Simulation summary

Task: estimate the r²SCAN result for the ytterbium silver germanide YbAgGe in P-62m.
Answer: formation energy from the elements -0.57 eV/atom

Task: estimate the r²SCAN result for Hf3Pt3Zn2 in P63/mcm.
Answer: real relative permittivity (n² − k²) at 633 nm -2.1 and imaginary part of the dielectric function at 633 nm 23

Q: What does r²SCAN give for the iron phosphide Fe7P4 in P-6m2?
A: The mean atomic volume is 11.6 Å3/atom.

Q: What does r2SCAN with HSE06 band edges give for largely disordered PbW in contact with amorphous zirconia, with 4.5 O/nm² at the interface (remark: a learned potential made the glass; doubtful)?
A: The p-type Schottky barrier is 3.503 eV.

Task: estimate the r²SCAN result for BaRh2Al9 in P6/mmm.
Answer: average Bader volume of Ba 27.9 Å3, average Bader volume of Rh 39.3 Å3 and average Bader volume of Al 13.7 Å3

As measured, Cr2O3 (R-3c) has a formation enthalpy of -1140 kJ/mol (trigonal, 298 K).
Q: What does rVV10 give for the chromium oxide Cr2O3 in R-3c?
A: The formation energy from the elements is -2.17 eV/atom.

Task: estimate the r2SCAN+rVV10 result for C12H8CuN4O2 in P-1.
Answer: electron DOS effective mass 9.2 m_e, 300 K effective density of conduction-band states N_C 7e+20 cm⁻³, energy separation to the next conduction band of the same spin 0.00 eV, energy offset to the CBM of the other spin channel 0.33 eV, effective mass of a hole (m*_h) 17 m_e and DOS effective mass m*_DOS (holes) 7.8 m_e

Q: What does r2SCAN+rVV10 give for orthorhombic praseodymium scandate (100)/cubic silicon(100), fit 2?
A: The work of separation (WoS) is 1.60 J m⁻², the minimum interfacial distance is 1.70 Å and the interface dipole is -1.82 eV.

Task: estimate the r²SCAN result for Rb2Si4O9 in P63/m (at 300 K).
Answer: Λ_median of heat-carrying phonons 16 nm, median group velocity of heat-carrying phonons 3.1 km/s and τ_median of heat-conducting phonons 8.0 ps

Q: What does r²SCAN give for the cobalt vanadium sulfide CoV2S4 in C2/m?
A: The Curie-Weiss temperature θ_CW is -322 K.

Task: estimate the Boltzmann equation in r2SCAN result for huanzalaite (MgO4W).
Answer: r2SCAN BTE coherent share of κ_lat at 300 K 4.55 %, ratio of maximum to minimum directional lattice thermal conductivity at 300 K from the Boltzmann transport equation with the r2SCAN functional 1.95, lattice thermal conductivity along the least conductive direction at 300 K (BTE, r2SCAN) 5.27 W/m·K, mean phonon Γ/ω at 300 K (r2SCAN BTE) 1.60 % and orientation-averaged phonon thermal conductivity at 300 K from r²SCAN Boltzmann transport calculations 7.44 W/m·K

Q: What does OFR2 give for La3YIn4 in P4/mmm (+3% uniaxial strain along [100])?
A: The density of states within about 0.2 eV of the Fermi energy is 0.559 states/eV per atom.

Q: What does r2SCAN+rVV10 give for a-S0.8As0.12Ge0.08 (remark: a learned potential made the glass)?
A: The isochoric specific heat capacity from harmonic phonons at 100 K is 0.323 J/g·K, the isochoric specific heat capacity from harmonic phonons at 150 K is 0.417 J/g·K, the isochoric specific heat capacity from harmonic phonons at 200 K is 0.479 J/g·K, the isochoric specific heat capacity from harmonic phonons at 250 K is 0.518 J/g·K, the isochoric specific heat capacity from harmonic phonons at 300 K is 0.544 J/g·K and the isochoric specific heat capacity from harmonic phonons at 400 K is 0.573 J/g·K.

Q: What does r2SCAN+rVV10 give for Na2BaSnTe4 in I-42m?
A: The linear pressure coefficient of E_g is -57.5 meV/GPa, the computed bandgap volume deformation potential α_V is 1.48 eV, the computed hydrostatic deformation potential of the lowest direct gap (dE/d ln V) is 1.48 eV and the B is 25.8 GPa.

Q: What does r²SCAN give for the neutral magnesium self-interstitial (Mg_i) in GeMgNb2O8 in Cm (supercell size: 36 atoms) (remark: doubtful: two programs disagree under PBEsol)?
A: The total spin magnetic moment of the cell is 0.000 μ_B and the maximum site-projected spin moment is 0.387 μ_B.

Q: What does r2SCAN+rVV10 give for La4S4Se4Th in I-4?
A: The computed energy gap is 1.81 eV.

Q: What does EAM (force field) give for the Fe-Co-Pt compound FeCoPt in Pnma?
A: The bulk modulus K is 212 GPa.

Task: estimate the HSE result for the rubidium potassium technetium oxide Rb2KTcO4 in I-4 (at p = 10 GPa).
Answer: computed smallest valence-to-conduction band gap at the same k-point 2.869 eV

Q: What does r2SCAN + spin-orbit coupling give for the yttrium ruthenium germanide Y2Ru3Ge in R-3m?
A: The total spin magnetisation (μ₀M_spin) is 0.23 T.

Q: What does r2SCAN+rVV10 give for the (102) surface plane of defect chalcopyrite In2Te4Zn?
A: The surface formation energy is 0.51 J m⁻².

Task: estimate the r²SCAN result for SrZr(AsO4)2 in C2/m.
Answer: m_e* 1.10 m_e

Q: What does r2SCAN+rVV10 give for the magnesium indium telluride MgIn2Te4 in I-4 (300 K)?
A: The Λ_median of heat-carrying phonons is 62 nm, the median group velocity of heat-carrying phonons is 1.5 km/s and the τ_median of heat-conducting phonons is 38 ps.

Task: estimate the r²SCAN result for Sc2HfAlN in P4/mmm.
Answer: magnitude of the Hf quadrupole coupling constant 3810 MHz, highest NQR transition frequency for Hf 816 MHz, Al-site V_zz -0.05 ×10²¹ V/m², electric field gradient asymmetry η at the aluminum nucleus 0.00, magnitude of the Al quadrupole coupling constant 0.189 MHz and highest NQR transition frequency for Al 0.057 MHz

Q: What does r2SCAN+rVV10 and r2SCAN give for Ag2SSe2Te in Cc (remark: signs depend on the cell's orientation)?
A: The piezoelectric matrix element e31 (stress-charge form) is -0.81 C m⁻², the piezoelectric matrix element e32 (stress-charge form) is -0.74 C m⁻², the piezoelectric matrix element e33 (stress-charge form) is -1.30 C m⁻² and the piezoelectric matrix element e35 (stress-charge form) is 0.38 C m⁻².

Q: What does r²SCAN give for the magnesium manganese sulfide MgMn4S8 in F-43m?
A: The interband contribution to ε_2 at 0.5 eV is 29, the interband contribution to ε_2 at 0.75 eV is 13, the interband contribution to ε_2 at 1 eV is 5.5, the interband contribution to ε_2 at 1.25 eV is 3.6, the interband contribution to ε_2 at 1.5 eV is 6.4 and the interband contribution to ε_2 at 2 eV is 7.0.

Q: What does r²SCAN give for the Pd-Pt-In compound Pd4PtIn5 in P4/mmm?
A: The plasma frequency is 7.23 eV, the root-mean-square Fermi velocity is 10.7 ×10⁵ m/s, the product of resistivity and mean free path is 10.2 ×10⁻¹⁶ Ω m², the ħω_p,min is 6.91 eV, the Drude plasma energy (maximum over directions) is 7.38 eV and the ρ_0λ along the best axis is 9.73 ×10⁻¹⁶ Ω m².

Task: estimate the r2SCAN+rVV10 result for rock-salt PbSe in Fm-3m ((110)-plane biaxial strain: -1%).
Answer: E_strained − E_unstrained 1.899 meV/atom and average in-plane stress (tensile positive) -1.065 GPa

Task: estimate the r2SCAN+rVV10 result for C2H4B7N7 in Pm.
Answer: computed energy gap 4.82 eV

Task: estimate the r²SCAN result for Hf2AgGa3 in Cm.
Answer: mean atomic volume 17.5 Å3/atom

Q: What does r²SCAN give for TaPd2Pt in I4/mmm?
A: The average Ta Bader charge is 1.68 e, the average Pd Bader charge is -0.40 e and the average Pt Bader charge is -0.89 e.

Q: What does r²SCAN give for the (010) surface plane of titanium zinc oxide Ti3ZnO in Cmcm (terminated by a half-occupied layer of O over Ti)?
A: The vacuum work function is 3.92 eV.

Q: What does r²SCAN give for the manganese cobalt phosphide MnCo6P4 in P-6m2?
A: The volume scaling exponent of the magnetic moment is 1.54 and the B is 217 GPa.